Simulation summary

Q: What does r2SCAN shifted to the HSE06 gap give for WVCu6Se8 (F-43m)?
A: The α at 589 nm (direct transitions only) is 1.1 per μm and the ideal solar conversion efficiency of a 0.5 micron thick PV cell without phonon-assisted absorption is 27.1 %.

Q: What does r2SCAN+U shifted to the HSE06 gap give for FeLuBa2O6 (Fm-3m)?
A: The α at 589 nm (direct transitions only) is 0.00 per μm and the ideal solar conversion efficiency of a 0.5 micron thick PV cell without phonon-assisted absorption is 12.8 %.

Q: What does r2SCAN+rVV10 shifted to the HSE06 gap give for cubic CsGeBr3 (Pm-3m)?
A: The α at 589 nm (direct transitions only) is 13 per μm and the ideal solar conversion efficiency of a 0.5 micron thick PV cell without phonon-assisted absorption is 26.9 %.

Task: estimate the r2SCAN+U+rVV10 shifted to the HSE06 gap result for MnCs4Ge3Br12 (Im-3m).
Answer: α at 589 nm (direct transitions only) 0.52 per μm and ideal solar conversion efficiency of a 0.5 micron thick PV cell without phonon-assisted absorption 19.7 %

Q: What does r2SCAN+rVV10 shifted to the HSE06 gap give for Tl2SI6 (Fm-3m)?
A: The α at 589 nm (direct transitions only) is 28 per μm and the ideal solar conversion efficiency of a 0.5 micron thick PV cell without phonon-assisted absorption is 17.5 %.

Task: estimate the r2SCAN shifted to the HSE06 gap result for Heusler TiFe2Ge.
Answer: α at 589 nm (direct transitions only) 9.4 per μm and ideal solar conversion efficiency of a 0.5 micron thick PV cell without phonon-assisted absorption 26.9 %

Q: What does r2SCAN shifted to the HSE06 gap give for FeSn3Se (Pm-3m)?
A: The α at 589 nm (direct transitions only) is 5.8 per μm and the ideal solar conversion efficiency of a 0.5 micron thick PV cell without phonon-assisted absorption is 17.0 %.

Task: estimate the r2SCAN shifted to the HSE06 gap result for Ra2CmRuO6 (Fm-3m).
Answer: α at 589 nm (direct transitions only) 17 per μm and ideal solar conversion efficiency of a 0.5 micron thick PV cell without phonon-assisted absorption 23.7 %